DFT results

When InAlSb2 in #156 is calculated with DFT (PBEsol), the conventional cell volume (12 atoms) is 381.6 Å³ and the volume per atom is 31.80 Å³.